First-principles data

MACE-MPA-0 (machine-learned potential) run on rhombohedral CaZrP2 [#166] finished: volume of the unit cell (hexagonal axes, 12 atoms) = 255.9 Å³